DFT results

We ran r2SCAN meta-GGA on orthorhombic Y5Fe2In4 (No. 55) and found that its energy above the convex hull is 128 meV/atom, its cohesive energy is 3.96 eV atom⁻¹, its total density of states (TDOS) at EF is 0.55 per eV per atom, its γ_bare is 14.2 mJ/(mol K²) and its density ρ is 6.33 g cm⁻³.